Simulation summary

formula; space group; case; method; remark; result
monoclinic InP3O9; Cc, #9; -; r2SCAN; -; "largest shear thickness coupling k2 2.7 %; largest clamped film e31f 0.28 C/m²; largest harvesting figure 1.5 GPa"
hexagonal Sc4SeS3; P63/mmc, #194; -; r2SCAN; -; "mean Bader charge (Sc) 1.61 e; mean Bader charge (Se) -1.44 e; mean Bader charge (S) -1.66 e"
orthorhombic LaSbS3; Pnma, #62; -; r2SCAN; -; electronic permittivity 8.57
monoclinic Tl2PaI2Cl4; C2/m, #12; -; HSE06; -; theoretical least direct gap 3.10 eV
orthorhombic CaTiH5; Imma, #74; -; PBEsol+SOC; -; net moment 0.1 μB/atom
cubic Ba2PtHfO6; Fm-3m, #225; mobile holes (h⁺); r2SCAN + SOC; -; "Seebeck coefficient at 600 K (doping 1e+18 per cm³) 782 μV/K; Seebeck coefficient at 600 K (doping 1e+19 per cm³) 584 μV/K; Seebeck coefficient at 600 K (doping 1e+20 per cm³) 386 μV/K; Seebeck coefficient at 600 K (doping 1e+21 per cm³) 192 μV/K"
cubic NaSrZrSbO6; F-43m, #216; -; r2SCAN; -; energy of formation -2.7 eV/atom
CuMoO4; P2/c; -; r2SCAN+U; -; "energy above hull 17 meV/atom; density 5.68 g/cm³"
orthorhombic K2V2Br5Cl; Amm2, #38; fixed Rb2V2Br5Cl cell; r2SCAN+rVV10; -; largest spin moment on one atom 2.607 μB
melt-quenched amorphous iron-cobalt-boron (39 at.% Fe, 34 at.% Co and 27 at.% B); -; -; r2SCAN; a learned potential made the glass; density 7.64 g/cm³
monoclinic Bi3GaSb2O11; Pc, #7; -; r2SCAN shifted to the HSE06 gap; -; "onset of direct absorption at 1 per μm 4.34 eV; theoretical onset above band gap 0.09 eV; onset of direct absorption at 10 per μm 4.89 eV; direct absorption at 589 nm 0.00 per μm; efficiency of an ideal solar cell 0.5 μm thick by direct absorption 0.0 %"
tetragonal ZrOS; -; calculated at 300 K; r2SCAN; -; "lattice thermal conductivity within one 100 nm grain (a) 14 W/(m K); lattice thermal conductivity within one 100 nm grain (b) 14 W/(m K); lattice thermal conductivity within one 100 nm grain (c) 6.6 W/(m K)"
MnIBr3; P2/c; -; r2SCAN+U+rVV10; -; net moment 0.0 μB/atom
triclinic MnTi5(PO4)6; P1, #1; -; r2SCAN+U; -; "electrons per atom (filled shells, Mn 3d) 5.2; band centre from the valence band top (filled shells, Mn 3d) -2.53 eV; electrons per atom (filled shells, Ti 3d) 2.0; band centre from the valence band top (filled shells, Ti 3d) -4.08 eV; electrons per atom (filled shells, P 3p) 1.0; band centre from the valence band top (filled shells, P 3p) -7.53 eV"
orthorhombic SrMg7Ag5; Imm2, #44; -; r2SCAN; metallic, and in good metals electrons carry most of the heat; "bulk over shear modulus 2.51; longitudinal sound speed 4.16 km/s; transverse sound speed 2.12 km/s; mean sound speed 2.38 km/s; Debye temperature 256 K; minimum lattice thermal conductivity 0.61 W/(m K)"
amorphous AlN; -; Te on Al's site, mean over sites, Fermi level at the valence band's top, against trigonal Te and fcc Al; r2SCAN; "the same calculation in HSE06 failed its lab check in oxides; a learned potential made the glass"; "formation energy (charge +2) 5.50 eV; formation energy (charge +1) 5.35 eV; formation energy (charge 0) 7.08 eV"